Calculated properties

When magnesium indium telluride in I-42m is calculated with HSE06 hybrid DFT, the total spin moment per formula unit is 0.00 μB.
When Ba3P14 in C2 is calculated with r²SCAN+rVV10, the total spin moment per formula unit is 0.00 μB.